{"compound": "gold (Au)", "space_group": "I4/mmm", "method": "r²SCAN", "states at Fermi level with spin-orbit coupling [per eV per atom]": 0.29}
{"compound": "Ni₁₅RhGe₄", "space_group": "P4/mmm", "method": "r²SCAN", "resistivity times mean free path along worst axis [×10⁻¹⁶ Ω m²]": 37.4, "spin polarisation of current [%]": 23}